Simulation summary

compound & case & functional & remark & formation energy relative to ½ O2(g) [eV] \\
\hline
polar orthorhombic HfO2 & neutral O vacancy (V_O) (on the site with bonds of Hf 2.12, Hf 2.14, Hf 2.23, Hf 2.24 Å), charge state 0 & HSE06 & this method missed its lab check & 6.31 \\